First-principles data

Compound & Symmetry & Case & Theory & Remark & Result \\
\hline
AcScGeO5 & C2/c & - & r2SCAN & - & energy above the hull (EAH) 14 meV per atom; atomisation energy per atom 6.33 eV/atom; D_calc 6.28 g/cm3; formation energy per atom including spin-orbit coupling -3.125 eV/atom \\
Nb3B4 & Immm & - & r2SCAN & - & unscreened intraband plasma energy 5.84 eV; smallest principal value of unscreened ħω_p 5.47 eV; first (lowest) plasmon energy 23.01 eV; solar absorptance at zero transmittance 40 %; light transmittance τv of a 10 nm layer 24 %; energy width ΔE of the hyperbolic window 0.00 eV \\
Sc2Pd3Au4 & C2/m & - & r2SCAN & - & mean imaginary dielectric constant ε₂ due to interband transitions at wavelengths of 800 to 2500 nm 28 \\
ZnGeF4 & P-1 & - & r2SCAN+rVV10 & - & E_exf 21.9 meV/Å²; E_exf 47 meV per atom; exfoliation energy E_exf with the layer frozen at its bulk geometry 26.5 meV/Å²; monolayer ionization energy 6.98 eV \\
AlCl3 & R-3 & P = 1.5 GPa & r2SCAN+D3(BJ) & - & lowest Γ-point phonon frequency excluding acoustic modes (imaginary reported as negative) 127.9 cm-1 \\
ScTa3N6 & C2/m & - & r2SCAN & - & enthalpy of formation -1.35 eV/atom \\
RhGeSb & P21/c & - & r2SCAN & - & Drude plasma frequency 3.78 eV; rms Fermi velocity ⟨v_F²⟩^(1/2) 4.84 ×10⁵ m/s; ρ0 × λ 18.1 ×10⁻¹⁶ Ω m²; minimum plasma frequency 3.08 eV; Drude plasma energy (maximum over directions) 4.45 eV; ρ × λ (best axis) 13.6 ×10⁻¹⁶ Ω m² \\
Ce2(CN2)N2 & P-3m1 & - & r2SCAN+SOC & - & hole-band spin splitting 0.00 meV; VB spin-splitting coefficient α 0.00 eV Å; conduction-band spin splitting 0.00 meV; conduction-band spin-splitting coefficient α 0.00 eV Å \\
Ba2OsBiO6 & R-3 & - & rev-vdW-DF2 & not the ground state & net magnetic moment μ 0.30 μB per atom \\
Ni3In & P63/mmc & - & r2SCAN & - & density of electronic states g(E) within roughly 0.2 eV on either side of the Fermi level 0.845 states/eV per atom; spin polarisation of the electronic states near the Fermi level -62.35 %; largest atomic spin magnetic moment 0.300 μ_B \\
YCrGeO5 & Pbam & (101) surface plane & r2SCAN+U & - & surface formation energy 1.56 J/m2 \\
CaThV2O8 & I-4m2 & - & r2SCAN & - & energy above the hull (EAH) 0.0 meV per atom; atomisation energy per atom 6.58 eV/atom; D_calc 4.90 g/cm3; formation energy per atom including spin-orbit coupling -3.235 eV/atom \\
YMgCu4 & F-43m & - & r2SCAN & - & energy below which phonons contribute half of the electrical resistivity at 77 K 15 meV \\
Sr2Bi2O5 & P21/m & (001) surface plane, Bi termination above 2 O, from the bulk band edges & r2SCAN & - & valence band maximum below the vacuum level 4.86 eV \\
cadmium (0001)/alumina (0001) (corundum type) interface & - & - & r2SCAN+rVV10 & - & interfacial distance 2.28 Å \\
Hf2Bi & C2/m & - & r2SCAN & - & electric field gradient Vzz at Bi 11.7 ×10²¹ V/m²; bismuth electric field gradient (EFG) asymmetry parameter 0.75; absolute value of eQV_zz/h at the bismuth nucleus 119 MHz; highest Bi NQR frequency 18.9 MHz \\